Calculated properties

At the r2SCAN+U level, KCr(C2O4)2·2H2O (C2/m) shows a CV at 50 K of 64 J/(mol K), a CV at 100 K of 124 J/(mol K), a CV at 200 K of 210 J/(mol K), a CV at 298 K of 270 J/(mol K), a CV at 600 K of 372 J/(mol K) and a CV at 1000 K of 430 J/(mol K).

At the r2SCAN level, ZrAuGa (P6̄m2) shows an energy above the convex hull of 0.0 meV per atom, an E_coh of 4.66 eV atom⁻¹, a DOS at EF of 0.30 per eV per atom, a bare linear specific-heat coefficient γb of 2.13 mJ/(mol K²), a ρ of 10.7 g cm⁻³ and a DFT+SOC formation energy of -0.713 eV atom⁻¹.